Calculated properties

| Compound | Space group | Functional | Result |
|---|---|---|---|
| orthorhombic PrFeO3 | - | r²SCAN+U | Bader volume averaged over Pr sites 16.4 Å³; Bader volume averaged over Fe sites 7.3 Å³; Bader volume averaged over O sites 12.2 Å³ |
| Bi2ZrO5 | Pnma | DFT-r2SCAN | Bader volume averaged over Bi sites 16.7 Å³; Bader volume averaged over Zr sites 10.2 Å³; Bader volume averaged over O sites 12.7 Å³ |
| CaPdGa | P-62m | DFT-r2SCAN | Bader volume averaged over Ca sites 13.5 Å³; Bader volume averaged over Pd sites 26.2 Å³; Bader volume averaged over Ga sites 20.1 Å³ |
| Y2Co5Zn5 | Pmmm | DFT-r2SCAN | Bader volume averaged over Y sites 15.2 Å³; Bader volume averaged over Co sites 15.3 Å³; Bader volume averaged over Zn sites 14.6 Å³ |
| HfTa4Nb | P-3m1 | DFT-r2SCAN | Bader volume averaged over Hf sites 15.4 Å³; Bader volume averaged over Ta sites 19.6 Å³; Bader volume averaged over Nb sites 17.8 Å³ |
| MgMoSn4 | I4/mcm | DFT-r2SCAN | Bader volume averaged over Mg sites 6.6 Å³; Bader volume averaged over Mo sites 21.3 Å³; Bader volume averaged over Sn sites 27.3 Å³ |
| La2HgGe2 | P4/mbm | DFT-r2SCAN | Bader volume averaged over La sites 23.8 Å³; Bader volume averaged over Hg sites 31.6 Å³; Bader volume averaged over Ge sites 26.3 Å³ |
| La2Au7Al3 | P2/m | DFT-r2SCAN | Bader volume averaged over La sites 22.0 Å³; Bader volume averaged over Au sites 23.8 Å³; Bader volume averaged over Al sites 10.6 Å³ |
| SrCu2Zn2 | I4/mmm | DFT-r2SCAN | Bader volume averaged over Sr sites 18.6 Å³; Bader volume averaged over Cu sites 19.4 Å³; Bader volume averaged over Zn sites 17.9 Å³ |
| TiIrPdCu | F-43m | DFT-r2SCAN | Bader volume averaged over Ti sites 8.8 Å³; Bader volume averaged over Ir sites 19.8 Å³; Bader volume averaged over Pd sites 16.3 Å³; Bader volume averaged over Cu sites 11.0 Å³ |
| Mn2Zn5 | C2/c | DFT-r2SCAN | Bader volume averaged over Mn sites 13.2 Å³; Bader volume averaged over Zn sites 14.5 Å³ |
| Nd2Zn17 | R-3m | DFT-r2SCAN | Bader volume averaged over Nd sites 20.4 Å³; Bader volume averaged over Zn sites 15.3 Å³ |
| Sc2HfInC | P4/mmm | DFT-r2SCAN | Bader volume averaged over Sc sites 11.5 Å³; Bader volume averaged over Hf sites 17.1 Å³; Bader volume averaged over In sites 35.6 Å³; Bader volume averaged over C sites 16.5 Å³ |
| LaSi3 | Cmcm | DFT-r2SCAN | Bader volume averaged over La sites 22.1 Å³; Bader volume averaged over Si sites 21.3 Å³ |
| Mo3FeB3 | Cmcm | DFT-r2SCAN | Bader volume averaged over Mo sites 12.5 Å³; Bader volume averaged over Fe sites 9.9 Å³; Bader volume averaged over B sites 8.2 Å³ |
| Nb2Co3Ga | P63/mmc | DFT-r2SCAN | Bader volume averaged over Nb sites 15.0 Å³; Bader volume averaged over Co sites 12.8 Å³; Bader volume averaged over Ga sites 14.1 Å³ |